First-principles data

1. Tl₂HgBr₈ [C2/m, no. 12]: r2SCAN+rVV10 conduction-band effective mass 0.39 m0
2. LaPd₂F₁₁ [I4/mcm, no. 140]: r2SCAN conduction-band effective mass 2.10 m0
3. CsKLi₄Sb₂ [Pmm2, no. 25]: r2SCAN+rVV10 conduction-band effective mass 0.31 m0
4. Ca₂GeSe₄ [Ama2, no. 40]: r2SCAN+rVV10 conduction-band effective mass 0.45 m0
5. RbMgTiF6 [Imma]: r2SCAN+U conduction-band effective mass 10.00 m0
6. YInSe₂ [Amm2, no. 38]: MVS (remark: doubtful) conduction-band effective mass 0.45 m0
7. C₂H₉N₄O₄As [Cc, no. 9]: r2SCAN+rVV10 (remark: doubtful) conduction-band effective mass 2.74 m0
8. Ba₇SrTi₈O₂₄ [I4mm, no. 107]: r2SCAN conduction-band effective mass 0.71 m0